Calculations on an isolated sheet of magnesium chloride (strained +1% along both in-plane axes) with DFT-LDA yield a lowest optical phonon at the zone centre (negative if imaginary) of 159.3 cm⁻¹.
With DFT (PBEsol), we obtain for Hf5Co4Ge (P4/mmm) a density of 12.74 g/cm³, a mean distance to the nearest neighbour of 2.699 Å, a lattice constant a of 3.072 Å, a lattice constant c of 16.59 Å and a mean distance from the Co site to its 8 nearest neighbours of 2.689 Å.
Calculations on Nb6ON5 (I4/mmm) with HSE06 hybrid DFT yield a computed band gap of 0.00 eV.
Calculations on NaHSO4·H2O (Cc) with HSE06 hybrid DFT yield a computed band gap of 7.46 eV.